First-principles data

Co₂FeAl in Fm-3m | r2SCAN+DMFT at 600 K with a fixed double counting, paramagnetic, from the conductivity under 0.5 eV | DMFT plasma frequency from the optical conductivity below 0.5 eV: 3.26 eV